We ran r²SCAN on Rb₂Si₄O₉ (#176) (at 300 kelvin) and found that its lattice thermal conductivity along the a axis within a single 100 nm grain is 3.1 W/mK, its lattice thermal conductivity along the b axis within a single 100 nm grain is 3.1 W/mK and its phonon thermal conductivity in the c direction inside one 100 nm grain is 5.8 W/mK.